DFT results

hybrid DFT (HSE06) gives a neutral La monovacancy (V<sub>La</sub>) in CaLaCuSSe<sub>2</sub> (Cmcm) (36-atom cell, chemical potentials of the pure elements) (remark: doubtful: it includes the strain energy of another functional's geometry) a formation enthalpy of 8.9 eV.
r2SCAN+U gives a neutral Ni monovacancy (V<sub>Ni</sub>) in β-Ni<sub>2</sub>As<sub>2</sub>O<sub>7</sub> (C2/m) (in the nickel-rich limit) (remark: Another defect let the crystal relax to a form that is 3 meV per atom lower, so the crystal is unstable at 0 K) a formation enthalpy of 5.5 eV.